According to LAK, hexagonal Br2 Mo1 N2 Te1 (space group P-6m2, hexagonal) (remark: doubtful; another spin order may be lower) has a magnetic moment of 0.58 μB per formula unit.